Simulation summary

At the PET-MAD level, the (0001) surface of AlB2 (space group P6/mmm) shows a transition-state energy for splitting H2 by a learned potential, which relaxed the structures of 0.37 eV and an energy of H2's fragments side by side by a learned potential, which relaxed the structures of -1.57 eV.